Formula	Space group	Case	Functional	Result
C16H13NO6W	P-1	-	r²SCAN+rVV10	formation energy from the elements -0.22 eV/atom
Mo3Se6Te2W	P-6m2	-	r²SCAN+rVV10	G 34.4 GPa; tensile modulus 83.3 GPa; ν 0.21; D_calc 7.62 g/cm3; modulus of hydrostatic compression 37.6 GPa; universal elastic anisotropy index 3.5
Co2IrW	Cmcm	-	GGA-PBEsol	volume per atom 12.3 Å³/atom
NaAmNb4O12	I4/mmm	-	r²SCAN	formation energy from the elements -2.90 eV/atom
Ga3In4Sn2	C2/c	-	r²SCAN	In 5s PDOS per atom integrated over occupied states 1.3; occupied In 5s band center relative to the Fermi level -4.73 eV; In 5p PDOS per atom integrated over occupied states 1.7; occupied In 5p band center relative to the Fermi level -3.65 eV; Ga 4s PDOS per atom integrated over occupied states 1.3; occupied Ga 4s band center relative to the Fermi level -5.52 eV
LiMnO4V	Cmcm	-	r²SCAN+U	phonon free energy at 50 K 71 meV per atom; phonon free energy at 100 K 70 meV per atom; phonon free energy at 200 K 61 meV per atom; phonon free energy at 298 K 46 meV per atom; phonon free energy at 600 K -37 meV per atom; phonon free energy at 1000 K -201 meV per atom
CaIrSn	P4/nmm	-	r²SCAN	volume per atom 23.1 Å³/atom
In6.25Ga0.75Te10	R32	statistically disordered mixed crystal	r²SCAN+rVV10	volume per atom 35.8 Å³/atom